First-principles data

Calculations on tetragonal ordered Sr0.5Ca0.5Se0.5S0.5 in P4mm with vdW-DF-cx yield a volumetric mass density of 3.76 g/cm³ and an energy above the lowest-energy combination of other phases of 50 meV per atom.